{"formula": "Ca3Ta2Si", "sg": "P4/nmm", "xc": "DFT (r2SCAN)", "conventional cell volume (Z = 2) [Å³]": 320.3}
{"formula": "SmAlSF4", "sg": "Pm", "xc": "r2SCAN+rVV10", "conventional cell volume [Å³]": 1075, "number of atoms in the cell": 77}
{"formula": "Hf2TeSe5", "sg": "Pm", "xc": "r2SCAN+D3(BJ)", "conventional cell volume [Å³]": 198.0, "number of formula units Z": 1}
{"formula": "TiCoGe", "sg": "P-62m", "xc": "DFT (PBE)", "conventional cell volume [Å³]": 124.3, "number of atoms in the cell": 9, "volume per atom [Å³]": 13.81}